DFT results

DFT-r2SCAN run on AlGe3Ti5 (P6_3/mcm, #193) finished: elastic constant C11 = 256 GPa, elastic constant C12 = 95.7 GPa, elastic constant C13 = 60.9 GPa, elastic constant C33 = 270 GPa, elastic constant C44 = 77.6 GPa
DFT-PBEsol run on CdSSe2Zn2 (Cm, #8), [100] axis strained uniaxially by +1% finished: frequency of the lowest Γ-point optical mode (negative values denote imaginary frequencies) = 51.86 cm^-1